Calculations on 33R-SiC in R3m (at 600 K) with r²SCAN yield a phonon frequency below which 50% of the heat is carried for a grain size of 100 nm of 293 cm^-1 and a phonon frequency below which 90% of the heat is carried for a grain size of 100 nm of 473 cm^-1.
Calculations on a neutral Sn-on-Ca antisite (site 1 of 4) in Sn2Ca7GeN2 in Cmmm (calculated in a cell of 24 atoms) with MS1 yield a density of electronic states g(E) within roughly 0.4 eV on either side of the Fermi level of 0.207 states/eV per atom.